Simulation summary

Calculations on Ba(AsF6)2 (P-1) with r²SCAN+rVV10 yield an elastic constant (C44) of 18.2 GPa, an elastic constant (C55) of 13.3 GPa, an elastic constant (C66) of 18.2 GPa, an elastic constant (C14) of -3.7 GPa, an elastic constant (C15) of 5.0 GPa and an elastic constant (C16) of -5.4 GPa.

Calculations on Sr(PF6)F (P-1, no. 2) with r2SCAN yield an elastic constant (C45) of 0.7 GPa, an elastic constant (C46) of 2.3 GPa and an elastic constant (C56) of 5.1 GPa.

With r2SCAN, we obtain for Ba8SrGa2 (C2/m) an elastic constant (C44) of 9.3 GPa, an elastic constant (C55) of 5.8 GPa, an elastic constant (C66) of 11.0 GPa, an elastic constant (C15) of 0.1 GPa, an elastic constant (C25) of -0.6 GPa and an elastic constant (C35) of 1.3 GPa.

With r2SCAN, we obtain for HfMnSi (P-62m) an elastic constant (C11) of 252 GPa, an elastic constant (C12) of 62.6 GPa, an elastic constant (C13) of 103 GPa, an elastic constant (C33) of 227 GPa and an elastic constant (C44) of 125 GPa.